crystal	symmetry	case	functional	result
orthorhombic Er₂BaS₄	Pnma, No. 62	-	DFT-r2SCAN	me* (DOS) 0.56 m_0; effective density of states for electrons at T = 300 K 1e+19 per cm³; energy separation to the next conduction band 0.31 eV; hole effective mass 0.99 m_0; density of states effective mass of holes 1.4 m_0; NV (300 K) 4.2e+19 per cm³
monoclinic NpBa₂Cs₃Se₆	C2/m, No. 12	-	DFT-HSE06	calculated smallest valence-to-conduction band separation at the same k-point 1.34 eV
monoclinic PuNpCsCl₆	C2/c, No. 15	-	r2SCAN+rVV10 shifted to the HSE06 gap	RI at 589 nm (along b) 1.42; refractive index (589 nm, nearly ⊥ ab plane) 1.75; n (λ = 589 nm, E at 9° to a) 1.85
filled skutterudite Fe₄EuP₁₂ (211) surface	-	P-terminated, with EuFe₂ beneath and, on the other side, P-terminated, with P and P beneath	DFT-r2SCAN	averaged surface energy E_surf 1.71 J/m2; mean direction-averaged surface stress (tensile positive) -0.3 N/m